Simulation summary

formula; symmetry; system; method; remark; computed bandgap [eV]; experiment
Hg7 Pb1 S1 Se7; P3m1; -; B3PW91; doubtful; 0.65; -
Ge1 Sc1 Se1(1 0 0) surface; P4/nmm; 7.3 Å thin film; HSE06; -; 0.59; -
Ca6Bi2AsP; P21/c; -; HSE06; -; 1.37; -
Ca2 O6 Rh1 Ru1; P21/c; -; HSE06; -; 1.19; -
La1 Mg1 O6 Ru1 Sr1; P21; -; HSE06; -; 2.50; -
O7 Sc2 Ti2; Fd-3m; at 8 gigapascals; DD-r2SCANH; -; 4.21; -
Ba10 Cu15 O33 Y5; P-1; -; r2SCAN; -; 0.00; -
Ca1 Cr1 O1 Se1; Pmn21; -; HSE06; doubtful: it relaxed to a cell whose proportions differ from the given one's by over 8%; 1.33; -
Ge2 O6 Sr1 Zn1; R-3; -; DD-r2SCANH; -; 6.49; -
Sr3SnNb8O24; P-1; -; HSE06; -; 3.00; -
Cu1 Na1 O2 Rb4 Se1; P4/mmm; -; HSE06; -; 2.28; -
MnP-type palladium monosilicide; Pnma; +0.75% strain applied along the [010] axis; PBEsol+DMFT; -; 0.00; unstrained PdSi (B31, Pnma): band gap = 0 eV (a metal, no gap)
Ag2 Al1 Mn2 S6; C2/m; -; HSE06; -; 0.00; -
Cu1 O2 Pt1; Pmmm; -; r2SCAN+U; -; 0.00; -
Y6CrSi2S14; P1; -; HSE06; -; 1.70; -
Cs1 O2 Sc1; I-42d; -; HSE06; -; 5.34; -
Ga1 Mn2 Ti1; Fm-3m; -; r2SCAN; doubtful; 0.00; -
Ni1 Pt1; P2/m; -; HISS; -; 0.00; Pt0.5Ni0.5 (alloy, disordered fcc, Fm-3m): band gap = 0 eV (a metal, no gap)
Mo3 S2 Se4; P3m1; -; GW (G₀W₀@r2SCAN); -; 0.92; -
Mg2Zn3SSe4; R3m; -; GW (G₀W₀@r2SCAN); -; 2.95; -
Se5 Te2 Zn7; R3m; -; GW (G₀W₀@r2SCAN); -; 1.78; -
TiSi2O6; C2/c; -; HSE06; -; 5.22; -
C18H8N4O2; C2/m; at 1.5 gigapascals; LDA; -; 1.14; -
SnGe; Pmna; +2% uniaxial strain along [010], other dimensions held; HSE06; -; 0.00; -